{"formula": "CsTl2PuBr6", "sg": "P21/c", "xc": "r2SCAN+U", "unsigned on-site spin magnetic moment (Pu, w/ SOC) [Bohr magnetons]": 4.64, "total m_s (with SOC) [μB per formula unit]": 4.85}
{"formula": "CsRbPaBr6", "sg": "P-31c", "xc": "r2SCAN+rVV10", "unsigned on-site spin magnetic moment (Pa, w/ SOC) [Bohr magnetons]": 0.89, "total m_s (with SOC) [μB per formula unit]": 0.93}
{"formula": "K3Li2AuF9", "sg": "C2/m", "xc": "r2SCAN", "unsigned on-site spin magnetic moment (Au, w/ SOC) [Bohr magnetons]": 0.40}
{"formula": "WMn8Ru3", "sg": "P3m1", "xc": "r2SCAN", "unsigned on-site spin magnetic moment (W, w/ SOC) [Bohr magnetons]": 0.19}